First-principles data

TaNbAsSb (Pmm2, #25) | r2SCAN | unit cell volume: 154.9 Å³ | number of atoms in the cell: 8 | volume per atom: 19.36 Å³
PtNiZn2 (Pmmm, #47) | r2SCAN | unit cell volume (Z = 1): 51.72 Å³ | volume per atom: 12.93 Å³
Ta2SiGe (Cmmm, #65) | r2SCAN | unit cell volume: 129.0 Å³ | number of formula units Z: 2 | volume per atom: 16.12 Å³
Fe7Pd (Im-3m, #229) | r2SCAN | unit cell volume: 196.5 Å³ | number of formula units Z: 2
Sr2ZnPbS4 (P2/m, #10) | PBEsol | unit cell volume (8 atoms): 191.3 Å³ | volume per atom: 23.91 Å³
Ba4N3F (Pm-3m, #221) | SevenNet-0 (machine-learned potential) | unit cell volume (8 atoms): 191.7 Å³
La2Cr4Si3GeC2 (I4mm) | MACE-MPA-0 (machine-learned potential) | unit cell volume: 356.9 Å³ | number of formula units Z: 2
InAlGa2Sb4 (I-4, #82) | PBEsol | unit cell volume: 481.5 Å³ | number of formula units Z: 2
Tl3AuSe2 (R-3c, #167) | r2SCAN+rVV10 | unit cell volume (hexagonal axes, 36 atoms): 1124 Å³ | volume per atom: 31.22 Å³
Ni2Po2Cl (R-3m, #166) | r2SCAN | unit cell volume (hexagonal axes, 15 atoms): 328.2 Å³ | volume per atom: 21.88 Å³
KMgAs (P4/nmm, #129) | r2SCAN | unit cell volume (Z = 2): 160.0 Å³
Fe12Al4C3 (Im-3m, #229) | r2SCAN | unit cell volume: 428.6 Å³ | number of atoms in the cell: 38
AgAl5 (Pmmm, #47) | r2SCAN | unit cell volume: 97.35 Å³ | number of atoms in the cell: 6
alpha-B2O3 (P3121) | r2SCAN | unit cell volume: 136.8 Å³ | number of atoms in the cell: 15
LiPbI3 (lithium lead iodide) (Pm-3m, #221) | PBEsol | unit cell volume (Z = 1): 240.1 Å³
GeTiTe3 (R-3, #148) | rVV10 | unit cell volume (hexagonal axes, 30 atoms): 882.5 Å³ | volume per atom: 29.42 Å³